crystal & symmetry & theory & remark & magnetic moment per formula unit [μB] \\
\hline
Ba6 Ca1 Ni2 O18 W3 & P-3m1, trigonal & r2SCAN+U & - & 0.00 \\
cubic SrGeO3 & - & HSE06 & - & 0.00 \\
Cd1 Cl2 O1 Pb1 & P21/c, monoclinic & r2SCAN & - & 0.00 \\
intermetallic Fe3Co2Pt7 & P-4m2, tetragonal & PBEsol & another spin order may be lower & 14.90 \\
MgO (magnesium oxide) & - & r2SCAN+U & - & 0.00 \\
C16 Pt1 Si15 & I-42m, tetragonal & r2SCAN & - & 0.00 \\
LiAgS (lithium silver sulfide) & P42/ncm, tetragonal & PBEsol & - & 0.00 \\
BaCo2O6 (barium cobalt oxide) & P-31m, trigonal & LDA & - & 0.00 \\
Sc6SbSe4 & Cmcm & PBEsol & - & 0.00 \\
O6 Sc2 Te1 & P321, trigonal & r2SCANh & - & 0.00 \\
Ba2 Be1 N2 O2 Si1 & C2, monoclinic & r2SCAN+rVV10 & - & 0.00 \\
Mn1 O9 P3 & Cc, monoclinic & r2SCAN+U & the magnetic order is undecided & 1.33 \\
LiPaO3 (lithium protactinium oxide) & R3c, rhombohedral & r2SCAN & - & 0.00 \\
CaHfAu2Ge2 (calcium hafnium gold germanide) & P-4m2, tetragonal & PBE & - & 0.00 \\
Ca1 Fe2 O8 Sb2 Sr2 & I4/mmm, tetragonal & LDA & another spin order may be lower & 5.42 \\
intermetallic Na3Pd & Fm-3m, cubic & r2SCAN & - & 0.00 \\
Rh8ZnSi3 (rhodium zinc silicide) & Pm, monoclinic & r2SCAN & - & 0.00 \\
intermetallic TaNbCrFe & P4mm, tetragonal & HSE06 & - & 1.39 \\
Ba3 P4 Sb2 & P21/m, monoclinic & r2SCAN & - & 0.00 \\
ThOs2P2 (thorium osmium phosphide) & Pnma, orthorhombic & r2SCAN & - & 0.00 \\
intermetallic TiMnSn & P321, trigonal & PBE & - & 0.00 \\
Sc2ZrO5 (scandium zirconium oxide) & P-1, triclinic & r2SCAN & - & 0.00 \\
Sn2O3 & R-3 & rev-vdW-DF2 & - & 0.00 \\
LuScS3 (lutetium scandium sulfide) & Pnma, orthorhombic & r2SCAN & - & 0.00 \\
intermetallic Co4Ti3Fe & Im-3m, cubic & WC & another spin order may be lower & 6.01 \\
ZrH3(BH4) & P-43m & r2SCAN+D4 & - & 0.00 \\
Hf3ZrO8 & Pm & r2SCAN & - & 0.00 \\
BiInTe (bismuth indium telluride) & P3m1, trigonal & r2SCAN+rVV10 & - & 0.00 \\
IrNiCu & P3m1 & WC & another spin order may be lower & 0.59 \\
intermetallic NaMgBi & Pnma, orthorhombic & r2SCAN+rVV10 & - & 0.00 \\
intermetallic Mn2FePt9 & P4/mmm, tetragonal & PBE & - & 13.20 \\
intermetallic Ni3Fe & Pmmn, orthorhombic & GAM & - & 4.81 \\